| crystal | space group | functional | Poisson's ratio | crystal density [g/cc] | bulk modulus [GPa] |
|---|---|---|---|---|---|
| AuCu2Y4Sb8 | I-42m, No. 121 | r²SCAN | 0.33 | 7.48 | 72.2 |